First-principles data

1. HfTa4Nb3 (P4/mmm): DFT (r2SCAN) volume of the conventional unit cell 148.2 Å³, number of atoms in the cell 8